First-principles data

FrCuAm2S4 (Cmcm) was studied in r2SCAN+rVV10, where its plasma frequency equals 1.33 eV, its rms Fermi velocity equals 1.65 ×10⁵ m/s, its resistivity times mean free path equals 49.8 ×10⁻¹⁶ Ω m², its lowest plasma frequency equals 0.88 eV, its highest plasma frequency equals 1.60 eV and its resistivity times mean free path along best axis equals 36.4 ×10⁻¹⁶ Ω m².